Zn4KSb3O12 in R3 by DFT-r2SCAN → energy above the convex hull 0.0 meV/atom, cohesive energy (E_coh) 4.10 eV/atom, density 5.69 g/cm^3, E_form (SOC) -1.674 eV/atom
ThH2P2O6 in P-3m1 by r²SCAN+rVV10 → volume per atom 14.0 Å³/atom
GaAu2Ag4 in P-1 by DFT-r2SCAN → density of states at the Fermi energy including spin-orbit interaction 0.29 per eV per atom
YSF in P63/mmc by DFT-HSE06 → theoretical bandgap 3.57 eV